DFT results

r2SCAN with HSE06 band edges gives a fluorine atom occupying a sulfur lattice site in CuScHfS4 (Imma) (most favourable growth environment for this defect, position 8i, (x, y, z) = (0.24, 0.25, 0.01)) (remark: further charges may be stable) a formation energy in the +1 charge state with the Fermi level at the valence band maximum of -0.09 eV and a formation energy in the 0 charge state with the Fermi level at the valence band maximum of 0.81 eV.
r2SCAN with HSE06 band edges predicts that a copper vacancy in CuPdSbS3 (P2_12_12_1) (defect formation energy minimized over growth conditions) has a formation energy in the 0 charge state with the Fermi level at the valence band maximum of 0.93 eV and a formation energy in the -1 charge state with the Fermi level at the valence band maximum of 0.95 eV.
r2SCAN with HSE06 band edges gives Ba on Rb's site in hexagonal RbMgF3 (P63/mmc) (site 2b at 0 0 0.25, in the growth that favours it most) (remark: further charges may be stable) a formation energy in the +1 charge state with the Fermi level at the valence band maximum of -6.97 eV and a formation energy in the 0 charge state with the Fermi level at the valence band maximum of 1.70 eV.
r2SCAN with HSE06 band edges predicts that hydrogen in an interstitial position in ordered Mg0.8Hg0.2S (R3m) (defect formation energy minimized over growth conditions) has a formation energy in the +1 charge state with the Fermi level at the valence band maximum of 0.07 eV and a formation energy in the -1 charge state with the Fermi level at the valence band maximum of 3.29 eV.